Calculated properties

Within r²SCAN+rVV10, trigonal BaCaAg2As2 [P-3m1, #164] is found to have a vibrational free energy at 50 K of 21 meV atom⁻¹, a vibrational free energy at 100 K of 14 meV atom⁻¹, a vibrational free energy at 200 K of -13 meV atom⁻¹, a vibrational free energy at 298 K of -51 meV atom⁻¹, a vibrational free energy at 600 K of -214 meV atom⁻¹ and a vibrational free energy at 1000 K of -489 meV atom⁻¹.